First-principles data

When PbVO3Cl [Pnma] is calculated with DFT-PBE, the ΔH_f is -1.90 eV per atom.
We ran r²SCAN+rVV10 on CaNTe [P21/c] and found that its ΔH_f is -1.20 eV per atom.